Computed values

V2Co3Rh3 (Pmmm)
functional: DFT-r2SCAN
energy width ΔE of the hyperbolic window: 0.00 eV
average interband ε₂ between 800 and 2500 nm: 52

Ir2InGa2 (I4/mmm, No. 139)
functional: DFT-r2SCAN
energy width ΔE of the hyperbolic window: 0.14 eV
average interband ε₂ between 800 and 2500 nm: 27

CaRhGe2 (Cmcm, No. 63)
functional: DFT-r2SCAN
energy width ΔE of the hyperbolic window: 0.00 eV
average interband ε₂ between 800 and 2500 nm: 27

YSc2Zn6 (P6/mmm, No. 191)
functional: DFT-r2SCAN
energy width ΔE of the hyperbolic window: 0.00 eV
average interband ε₂ between 800 and 2500 nm: 25

LuZn2 (Imma)
functional: DFT-r2SCAN
energy width ΔE of the hyperbolic window: 0.00 eV
average interband ε₂ between 800 and 2500 nm: 43

SrRu2Ga5 (Immm, No. 71)
functional: DFT-r2SCAN
energy width ΔE of the hyperbolic window: 0.00 eV
average interband ε₂ between 800 and 2500 nm: 37

ordered Ag2In2.5Ga0.5 (C2/m, No. 12)
functional: DFT-r2SCAN
energy width ΔE of the hyperbolic window: 0.00 eV
average interband ε₂ between 800 and 2500 nm: 75

Ba2GaBi4 (I4/mmm)
functional: r2SCAN+rVV10
energy width ΔE of the hyperbolic window: 0.00 eV
average interband ε₂ between 800 and 2500 nm: 26